hexagonal Ag3F4 (P63/m) | r2SCAN | shear modulus 6.2 GPa | Young's modulus 18.0 GPa | Poisson ratio 0.46 | density 6.19 g/cm³ | hydrostatic bulk modulus 65.3 GPa | universal anisotropy index 4.2
stannite Ag2CdGeSe4, Ag on the Cd site (Ag_Cd) | r2SCAN+rVV10 with HSE06 band edges | transition level above valence band (0/-1) 0.05 eV | transition level below conduction band (0/-1) 0.82 eV
Co3Ir4 (I4/mmm) | PBEsol+DMFT | largest lasting moment of a d shell in the paramagnet 0.721 μB | largest instantaneous moment of a d shell 1.609 μB | mass enhancement of the quasiparticles 1.792
trigonal Rb2LiRhH6 (P-3m1), neutral Li monovacancy (V_Li), 60-site supercell | LDA | net spin moment of the cell 1 μB | largest spin moment on one atom 0.259 μB
Ce2Co3Ge5 (Ibam) | r2SCAN | plasma frequency 1.88 eV | rms Fermi velocity 1.89 ×10⁵ m/s | resistivity times mean free path 38.1 ×10⁻¹⁶ Ω m² | lowest plasma frequency 1.57 eV | highest plasma frequency 2.05 eV | resistivity times mean free path along best axis 30.3 ×10⁻¹⁶ Ω m²
monoclinic Rb2YGaBr6 (P21/c) | r2SCAN+rVV10 | energy above hull 50 meV/atom | cohesive energy 3.58 eV/atom | density 3.84 g/cm³
L12 CrPt3 (Pm-3m) | vdW-DF2 | spin moment of Cr 3.13 μB | spin moment of Pt 0.00 μB; vs expt.: ordered moment 2.22 μB (for Cr, 300 K, ordered alloy), ordered moment 0.27 μB (Cu3Au type, for Pt, ordered state)
cubic VFe2Co (F-43m) | r2SCAN | density 7.81 g/cm³ | energy above competing phases 70 meV/atom | cohesive energy 4.78 eV/atom | states at Fermi level 0.55 per eV per atom
orthorhombic Cd4Te3S (010) surface (Pmm2), terminated by CdS over CdTe and, on the other side, terminated by CdTe over CdTe and CdTe | r2SCAN+rVV10 | mean surface energy 0.43 J/m² | mean tensile surface stress averaged over directions 0.1 N/m
hexagonal TiNiGe (P-62m), -0.8% (10-10) biaxial strain | PET-MAD-S 1.6 (machine-learned potential) | volume 13.6 Å³/atom
bixbyite Dy2O3, Zn incorporated on the Dy sublattice (Zn_Dy), Wyckoff position 8a at (0, 0, 0), chemical potentials most favourable to the defect | r2SCAN with HSE06 band edges | formation energy with Fermi level at valence band top (charge -1) 3.81 eV
amorphous LaAlO3, C on Al's site | HSE06 (remark: this method failed its lab check; a learned potential made the glass) | standard deviation over sites of the transition level above valence band (+1/0) 0.23 eV | standard deviation over sites of the transition level above valence band (0/-1) 0.35 eV | standard deviation over sites of the transition level above valence band (+1/-1) 0.25 eV
LuWO4 (P2/c), at 300 K | r2SCAN+U | cubic forces at classical thermal displacements percent of harmonic 14 | four phonon percent of heat carrying phonons scattering 4 | tunnelling percent of conductivity 5
NdSe(100) [Fm-3m] on Pb2O3(10-1) [P21/c] | r2SCAN+rVV10 (remark: this method failed a lab check: work of separation) | work of separation 3.80 J/m²
orthorhombic SiAs2 (Pbam) | r2SCAN+rVV10 | computed excess of a free layer's least direct gap over its band gap 0.00 eV | depth of a free layer's highest filled level below the vacuum's 5.55 eV | step in the vacuum level across a free layer 0.00 eV | computed excess of a free layer's band gap over the crystal's 0.55 eV | net moment of a free layer 0 μB per nm²
tetragonal ZnBeTe2 (P-4m2) | r2SCAN+rVV10 | volume 25.2 Å³/atom
NaCaAsO4 (Pnma) | r2SCAN | mean Bader charge (Na) 0.88 e | mean Bader charge (Ca) 1.64 e | mean Bader charge (As) 2.78 e | mean Bader charge (O) -1.33 e
triclinic Rb4SnO4 (P-1), electron transport | HSE06 + SOC | Seebeck coefficient at 600 K (doping 1e+18 per cm³) -470 μV/K | Seebeck coefficient at 600 K (doping 1e+19 per cm³) -276 μV/K | Seebeck coefficient at 600 K (doping 1e+20 per cm³) -109 μV/K
rhombohedral NbMo (R-3m) | PBEsol+SOC (remark: doubtful: it includes the strain energy of another functional's geometry) | energy relative to the Imm2 structure 370.0 meV/atom
rhombohedral CuOsF6 (R-3) | r2SCAN | net moment 0.38 μB/atom
trigonal K2Mg2Si2O7 (P-31m) | r2SCAN | rms displacement at 298 K (O, c) 0.074 Å | rms displacement at 298 K (O, perpendicular to c) 0.075 Å
CaIr6Ga12 (R-3m) | r2SCAN | mean Bader charge (Ca) 1.47 e | mean Bader charge (Ir) -1.22 e | mean Bader charge (Ga) 0.49 e
monoclinic K3UCl7 (Cm) | r2SCAN+U | magnetisation 0.067 T
orthorhombic Sr2AgCu2V3O12 (Fddd) | r2SCAN+U (remark: the magnetic order is undecided) | largest atomic moment 0.74 μB | magnetisation 0.00 T | lead of parallel spins over the best other order -1 meV per magnetic atom
TaPd2–c-BN(110) interface | r2SCAN | interface energy 3.72 J/m²
monoclinic CaGa2O4, Ga interstitial (Ga_i) | r2SCAN with HSE06 band edges (remark: further charges may be stable) | emission width at 300 K (hole capture at charge +1) 0.71 eV
cubic Ni2NbIn (111) surface (Fm-3m), without spin polarization | r2SCAN | surface energy 1.87 J/m2
rhombohedral MgMn2SnO6 (R3) | r2SCAN+U shifted to the HSE06 gap | refractive index at long wavelengths 2.50 | electronic permittivity 6.24 | refractive index at 589 nm 3.52 | birefringence at long wavelengths 0.002 | birefringence at 589 nm 0.691 | onset of direct absorption at 1 per μm 1.75 eV
La2ThPN5 (I4/mcm) | r2SCAN shifted to the HSE06 gap | refractive index at long wavelengths 2.68 | electronic permittivity 7.20 | refractive index at 589 nm 2.87 | birefringence at long wavelengths 0.020 | birefringence at 589 nm 0.016 | onset of direct absorption at 1 per μm 2.42 eV
orthorhombic BaP10 (Cmc21), T = 300 K | r2SCAN | lattice thermal conductivity 2.4 W/(m K) | isotopically pure lattice thermal conductivity 2.4 W/(m K) | lattice thermal conductivity in 100 nm grains 2.0 W/(m K) | lattice thermal diffusivity 1.6 mm²/s | isochoric heat capacity 1.53 MJ/(m³ K) | heat capacity weighted anharmonic linewidth percent of frequency 1.2
Ce4Si3S12 (R3c) | r2SCAN shifted to the HSE06 gap | onset of direct absorption at 1 per μm 3.05 eV | computed onset above band gap 0.04 eV | onset of direct absorption at 10 per μm 4.95 eV | direct absorption at 589 nm 0.00 per μm | efficiency of an ideal solar cell 0.5 μm thick by direct absorption 3.1 %
tetragonal YRhCuSi2 (I-4m2) | HSE06 | bulk modulus 141 GPa